DFT results

Task: estimate the r2SCAN+rVV10 result for Cu$_2$CoCl$_6$ [Pnnm, no. 58].
Answer: total spin moment 5.00 μB per formula unit

Task: estimate the DFT-r2SCAN result for GdCo$_4$B [P6/mmm, no. 191].
Answer: total spin moment 2.54 μB per formula unit

Q: What does r2SCAN+rVV10 give for C$_{16}$H$_{28}$Cl$_6$MnN$_4$ [P$\bar{1}$, no. 2]?
A: The total spin moment is 5.00 μB per formula unit.

Task: estimate the DFT-r2SCAN result for LuNiBC [P4/nmm, no. 129].
Answer: total spin moment 0.00 μB per formula unit

Task: estimate the DFT-HSE06 result for Bi$_{12}$MnGa$_{11}$O$_{48}$ [Cmmm, no. 65].
Answer: total spin moment 4.00 μB per formula unit

Task: estimate the DFT-r2SCAN result for RuO$_2$ [P4$_2$/mnm, no. 136].
Answer: total spin moment 0.00 μB per formula unit

Task: estimate the DFT-PBE result for LaAg$_2$ [Imma, no. 74].
Answer: total spin moment 0.00 μB per formula unit

Q: What does LAK give for Ti$_5$Ge$_3$ [P6$_3$/mcm, no. 193]?
A: The total spin moment is 0.00 μB per formula unit.

Q: What does DFT-r2SCAN give for KAsH2 [Imm2]?
A: The total spin moment is 0.00 μB per formula unit.

Q: What does DFT-r2SCAN give for Zn$_3$InGaO$_6$ [R3m, no. 160]?
A: The total spin moment is 0.00 μB per formula unit.

Q: What does DFT-r2SCAN give for BeHPO4·5H2O [P1]?
A: The total spin moment is 0.00 μB per formula unit.

Q: What does DFT-r2SCAN give for Ti$_2$ZnO [Cmcm, no. 63] (remark: the magnetic order is undecided)?
A: The total spin moment is 0.00 μB per formula unit.